At the r2SCAN+rVV10 level, Mo2WTe6 (space group No. 8) shows a unit-cell volume of 467.5 Å³, a number of formula units Z of 2 and a volume per atom of 25.97 Å³. At the r2SCAN+rVV10 level, Pt2CsGe2 (space group No. 139) shows a unit cell volume (10 atoms) of 244.4 Å³ and a volume per atom of 24.44 Å³.